Computed values

Within r²SCAN+SOC, conduction electrons in Ca3N7P3 (P2/c) is found to have a peak relaxation-time-normalized power factor at room temperature of 9.7 ×10¹⁰ W/(m K² s), a peak relaxation-time-normalized power factor at 600 K of 20 ×10¹⁰ W/(m K² s) and a peak relaxation-time-normalized power factor at 900 K of 26 ×10¹⁰ W/(m K² s).
Within r²SCAN+U, CdO6V2 (Pbcn) is found to have a compression modulus of 135 GPa.